compound & space group & method & cell volume [Å³] & number of formula units Z \\
\hline
HgCdTe2 & P-4m2, No. 115 & DFT (r2SCAN) & 141.6 & 1 \\